First-principles data

With r2SCAN meta-GGA, we obtain for InMg (Pmma) a convex hull distance ΔE_hull of 21 meV/atom, a cohesive energy per atom of 2.17 eV/atom, a DOS at E_F of 0.32 per eV per atom, a Sommerfeld constant without mass enhancement of 1.52 mJ/(mol K²) and a calculated density of 5.06 g/cc.
With r2SCAN meta-GGA, we obtain for AsNi2PRh2 (P4mm) a convex hull distance ΔE_hull of 3 meV/atom, a cohesive energy per atom of 4.97 eV/atom, a DOS at E_F of 0.13 per eV per atom, a Sommerfeld constant without mass enhancement of 1.86 mJ/(mol K²) and a calculated density of 9.52 g/cc.